formula  space group  functional  result
Tl₅K₃Br₈  R3̄m, #166  r2SCAN+rVV10  band centre from the valence band top (filled shells, Br 4p) -2.10 eV
PuFeRbSe₃  P2₁/m, #11  r2SCAN+rVV10  band centre from the valence band top (filled shells, Pu 5f) -0.80 eV; electrons per atom (filled shells, Se 4p) 4.7; band centre from the valence band top (filled shells, Se 4p) -2.78 eV
AlBaLiAs₂  C2/m, #12  r²SCAN  band centre from the valence band top (filled shells, As 4p) -1.98 eV
RhCdTlCl₆  P312, #149  r2SCAN+rVV10  band centre from the valence band top (filled shells, Rh 4d) -2.09 eV; electrons per atom (filled shells, Cl 3p) 5.4; band centre from the valence band top (filled shells, Cl 3p) -2.63 eV
Hg₂RbSe₂I  Cmcm, #63  r2SCAN+rVV10  band centre from the valence band top (filled shells, I 5p) -0.80 eV
Bi₂LaRb₃S₆  C2/m, #12  r2SCAN+rVV10  band centre from the valence band top (filled shells, Bi 6s) -9.43 eV; electrons per atom (filled shells, Bi 6p) 2.1; electrons per atom (filled shells, S 3p) 4.9; band centre from the valence band top (filled shells, S 3p) -1.48 eV
VTa₂Se₂S₄  Cm, #8  r2SCAN+rVV10  band centre from the valence band top (filled shells, S 3p) -3.03 eV
CsLiPbCl4  P21/m  r2SCAN+rVV10  band centre from the valence band top (filled shells, Cl 3p) -1.47 eV
ThNaRbBr₆  P3̄1c, #163  r2SCAN+rVV10  band centre from the valence band top (filled shells, Br 4p) -0.82 eV
AgTlKBr₅  C2/c, #15  r2SCAN+rVV10  band centre from the valence band top (filled shells, Ag 4d) -2.42 eV; electrons per atom (filled shells, Br 4p) 5.4; band centre from the valence band top (filled shells, Br 4p) -2.60 eV
In₂CaBa₂P₄  C2/m, #12  r2SCAN+rVV10  band centre from the valence band top (filled shells, P 3p) -2.08 eV
ordered Bi₂Se₂.₅S₀.₅  C2/m, #12  r2SCAN+rVV10  band centre from the valence band top (filled shells, S 3p) -3.06 eV